Formula, Space group, Functional, Result
HfPdAu, I4mm, r2SCAN meta-GGA, energy above hull 0.0 meV/atom; cohesive energy 5.44 eV/atom; states at Fermi level 0.33 per eV per atom; unenhanced Sommerfeld coefficient 2.37 mJ/(mol K²); density 15.21 g/cm³; formation energy with spin-orbit coupling -0.827 eV/atom
tetragonal NiFe5Si2, P-4m2, r2SCAN meta-GGA, energy above hull 0.0 meV/atom; cohesive energy 4.94 eV/atom; states at Fermi level 0.59 per eV per atom; unenhanced Sommerfeld coefficient 11.20 mJ/(mol K²); density 7.38 g/cm³
tetragonal Cu5YLa4, P4/mmm, r2SCAN meta-GGA, energy above hull 49 meV/atom; cohesive energy 4.06 eV/atom; states at Fermi level 0.70 per eV per atom; unenhanced Sommerfeld coefficient 16.4 mJ/(mol K²); density 6.79 g/cm³
monoclinic Zn3PdCa3, C2/m, r2SCAN meta-GGA, energy above hull 23 meV/atom; cohesive energy 2.52 eV/atom; states at Fermi level 0.54 per eV per atom; unenhanced Sommerfeld coefficient 8.89 mJ/(mol K²); density 4.25 g/cm³
tetragonal InZrIr2, I4/mmm, r2SCAN meta-GGA, energy above hull 0.0 meV/atom; cohesive energy 6.31 eV/atom; states at Fermi level 0.23 per eV per atom; unenhanced Sommerfeld coefficient 2.20 mJ/(mol K²); density 14.35 g/cm³; formation energy with spin-orbit coupling -0.707 eV/atom
tetragonal RhFeCr, I4mm, r2SCAN meta-GGA, energy above hull 135 meV/atom; cohesive energy 4.55 eV/atom; states at Fermi level 0.22 per eV per atom; unenhanced Sommerfeld coefficient 1.53 mJ/(mol K²); density 8.71 g/cm³
tetragonal SnMgTh, I4/mmm, r2SCAN meta-GGA, energy above hull 0.0 meV/atom; cohesive energy 4.17 eV/atom; states at Fermi level 0.37 per eV per atom; unenhanced Sommerfeld coefficient 2.64 mJ/(mol K²); density 7.63 g/cm³; formation energy with spin-orbit coupling -0.536 eV/atom
monoclinic PdFeSb4, P2/m, r2SCAN meta-GGA, energy above hull 35 meV/atom; cohesive energy 3.30 eV/atom; states at Fermi level 0.22 per eV per atom; unenhanced Sommerfeld coefficient 3.06 mJ/(mol K²); density 8.15 g/cm³; formation energy with spin-orbit coupling -0.140 eV/atom
orthorhombic ZnPdHf2Ge2, Pmc21, r2SCAN meta-GGA, energy above hull 62 meV/atom; cohesive energy 4.96 eV/atom; states at Fermi level 0.59 per eV per atom; unenhanced Sommerfeld coefficient 8.40 mJ/(mol K²); density 11.15 g/cm³; formation energy with spin-orbit coupling -0.614 eV/atom
rhombohedral Co3CrTa2, R-3m, r2SCAN meta-GGA, energy above hull 80 meV/atom; cohesive energy 5.65 eV/atom; states at Fermi level 0.82 per eV per atom; unenhanced Sommerfeld coefficient 11.64 mJ/(mol K²); density 12.46 g/cm³; formation energy with spin-orbit coupling -0.063 eV/atom
rhombohedral Np3GaRb2O12, R-3m, r2SCAN meta-GGA, energy above hull 57 meV/atom; cohesive energy 5.52 eV/atom; states at Fermi level 0.57 per eV per atom; unenhanced Sommerfeld coefficient 24.1 mJ/(mol K²); density 6.20 g/cm³; formation energy with spin-orbit coupling -2.709 eV/atom
orthorhombic Ga3AuTi2, Imm2, r2SCAN meta-GGA, energy above hull 56 meV/atom; cohesive energy 3.98 eV/atom; states at Fermi level 0.31 per eV per atom; unenhanced Sommerfeld coefficient 4.44 mJ/(mol K²); density 8.75 g/cm³; formation energy with spin-orbit coupling -0.445 eV/atom
monoclinic CoFe6, C2/m, r2SCAN meta-GGA, energy above hull 1 meV/atom; cohesive energy 4.75 eV/atom; states at Fermi level 0.55 per eV per atom; unenhanced Sommerfeld coefficient 9.03 mJ/(mol K²); density 8.07 g/cm³
orthorhombic CuAg2O2, Immm, r2SCAN meta-GGA, energy above hull 54 meV/atom; cohesive energy 3.42 eV/atom; states at Fermi level 0.14 per eV per atom; unenhanced Sommerfeld coefficient 1.70 mJ/(mol K²); density 8.02 g/cm³
Ba4SnTeBr2, P2/m, r2SCAN+rVV10, energy above hull 51 meV/atom; cohesive energy 3.96 eV/atom; states at Fermi level 0.17 per eV per atom; unenhanced Sommerfeld coefficient 3.20 mJ/(mol K²); density 4.78 g/cm³; formation energy with spin-orbit coupling -1.730 eV/atom
BaSr3Ca4, Immm, r2SCAN meta-GGA, energy above hull 82 meV/atom; cohesive energy 1.90 eV/atom; states at Fermi level 0.75 per eV per atom; unenhanced Sommerfeld coefficient 14.08 mJ/(mol K²); density 2.29 g/cm³